Calculated properties

| formula | space group | functional | Sommerfeld coefficient [mJ/(mol K²)] |
|---|---|---|---|
| V-W compound VW3 | Immm, no. 71 | PBEsol+DMFT | 4.264 |
| V-Mo-Al compound V4MoAl | P4/mmm, no. 123 | PBEsol+DMFT | 12.042 |